With r²SCAN+U+rVV10, we obtain for CsMnInBr4 in No. 11 a computed band gap of 3.0 eV.